Calculated properties

r2SCAN meta-GGA gives Ti2Ni2GeSb in I-42d, no. 122 an isochoric heat capacity (50 K) of 27.0 J/(mol K), an isochoric heat capacity (100 K) of 81.6 J/(mol K), an isochoric heat capacity (200 K) of 126.0 J/(mol K), an isochoric heat capacity (298 K) of 138.0 J/(mol K), an isochoric heat capacity (600 K) of 147.0 J/(mol K) and an isochoric heat capacity (1000 K) of 148.8 J/(mol K).
r2SCAN meta-GGA predicts that MgTiIrGa in F-43m, no. 216 has an isochoric heat capacity (50 K) of 22.0 J/(mol K), an isochoric heat capacity (100 K) of 53.6 J/(mol K), an isochoric heat capacity (200 K) of 81.6 J/(mol K), an isochoric heat capacity (298 K) of 90.8 J/(mol K), an isochoric heat capacity (600 K) of 97.2 J/(mol K) and an isochoric heat capacity (1000 K) of 98.8 J/(mol K).
r2SCAN+rVV10 predicts that ZnAl2Te2Se2 in P1, no. 1 has an isochoric heat capacity (50 K) of 60.2 J/(mol K), an isochoric heat capacity (100 K) of 107.8 J/(mol K), an isochoric heat capacity (200 K) of 148.4 J/(mol K), an isochoric heat capacity (298 K) of 161.0 J/(mol K), an isochoric heat capacity (600 K) of 170.8 J/(mol K) and an isochoric heat capacity (1000 K) of 173.6 J/(mol K).
r2SCAN meta-GGA gives IrP2O7 in P-1, no. 2 an isochoric heat capacity (50 K) of 21 J/(mol K), an isochoric heat capacity (100 K) of 57 J/(mol K), an isochoric heat capacity (200 K) of 116 J/(mol K), an isochoric heat capacity (298 K) of 155 J/(mol K), an isochoric heat capacity (600 K) of 212 J/(mol K) and an isochoric heat capacity (1000 K) of 234 J/(mol K).
r2SCAN meta-GGA predicts that Ba2ZrSnO6 in Fm-3m has an isochoric heat capacity (50 K) of 42 J/(mol K), an isochoric heat capacity (100 K) of 103 J/(mol K), an isochoric heat capacity (200 K) of 173 J/(mol K), an isochoric heat capacity (298 K) of 205 J/(mol K), an isochoric heat capacity (600 K) of 236 J/(mol K) and an isochoric heat capacity (1000 K) of 244 J/(mol K).
r2SCAN meta-GGA gives ScTaP in Pnma, no. 62 an isochoric heat capacity (50 K) of 10.8 J/(mol K), an isochoric heat capacity (100 K) of 34.8 J/(mol K), an isochoric heat capacity (200 K) of 59.1 J/(mol K), an isochoric heat capacity (298 K) of 66.9 J/(mol K), an isochoric heat capacity (600 K) of 72.6 J/(mol K) and an isochoric heat capacity (1000 K) of 74.1 J/(mol K).
r2SCAN meta-GGA predicts that CaTi(SO4)3 in R3c, no. 161 has an isochoric heat capacity (50 K) of 53 J/(mol K), an isochoric heat capacity (100 K) of 122 J/(mol K), an isochoric heat capacity (200 K) of 212 J/(mol K), an isochoric heat capacity (298 K) of 272 J/(mol K), an isochoric heat capacity (600 K) of 360 J/(mol K) and an isochoric heat capacity (1000 K) of 398 J/(mol K).
r2SCAN meta-GGA gives β-GaO(OH) in Pmn21 an isochoric heat capacity (50 K) of 4.8 J/(mol K), an isochoric heat capacity (100 K) of 18.4 J/(mol K), an isochoric heat capacity (200 K) of 43.2 J/(mol K), an isochoric heat capacity (298 K) of 57.6 J/(mol K), an isochoric heat capacity (600 K) of 78.0 J/(mol K) and an isochoric heat capacity (1000 K) of 88.0 J/(mol K).
r2SCAN meta-GGA predicts that Suzuki-type Li6MgCl8 in Fm-3m has an isochoric heat capacity (50 K) of 75 J/(mol K), an isochoric heat capacity (100 K) of 210 J/(mol K), an isochoric heat capacity (200 K) of 315 J/(mol K), an isochoric heat capacity (298 K) of 345 J/(mol K), an isochoric heat capacity (600 K) of 366 J/(mol K) and an isochoric heat capacity (1000 K) of 372 J/(mol K).
r2SCAN meta-GGA predicts that BaSi7N10 in Pc, no. 7 has an isochoric heat capacity (50 K) of 27 J/(mol K), an isochoric heat capacity (100 K) of 74 J/(mol K), an isochoric heat capacity (200 K) of 175 J/(mol K), an isochoric heat capacity (298 K) of 252 J/(mol K), an isochoric heat capacity (600 K) of 373 J/(mol K) and an isochoric heat capacity (1000 K) of 418 J/(mol K).
r2SCAN meta-GGA gives MnIn2Cr2S6 in C2/m, no. 12 an isochoric heat capacity (50 K) of 64 J/(mol K), an isochoric heat capacity (100 K) of 157 J/(mol K), an isochoric heat capacity (200 K) of 233 J/(mol K), an isochoric heat capacity (298 K) of 254 J/(mol K), an isochoric heat capacity (600 K) of 270 J/(mol K) and an isochoric heat capacity (1000 K) of 273 J/(mol K).
r2SCAN+U gives SrFeF4 in I4/mcm, no. 140 an isochoric heat capacity (50 K) of 33.0 J/(mol K), an isochoric heat capacity (100 K) of 75.0 J/(mol K), an isochoric heat capacity (200 K) of 117.6 J/(mol K), an isochoric heat capacity (298 K) of 132.6 J/(mol K), an isochoric heat capacity (600 K) of 145.2 J/(mol K) and an isochoric heat capacity (1000 K) of 148.2 J/(mol K).